[rev-vdW-DF2] I6PdS2 (P-1, #2): atomic volume = 34.7 Å³ per atom
[r2SCAN + spin-orbit coupling] CoMnTi (Imma, #74): cobalt orbital moment m_orb for S ∥ a = 0.050 Bohr magnetons, m_orb(Co) for M ∥ b = 0.060 Bohr magnetons
[r2SCAN+rVV10] Ag3Cl6K (Cmmm, #65): shortest Ag–Cl bond length = 2.42 Å, shortest K–Cl bond length = 3.15 Å
[PBEsol+DMFT] NbSnY(100) surface (P4/nmm, #129), 4.2 Å film: maximum long-time d-shell magnetic moment in the paramagnetic phase = 0.342 Bohr magnetons, max. d-shell μ_inst = 1.811 Bohr magnetons, quasiparticle mass enhancement = 1.133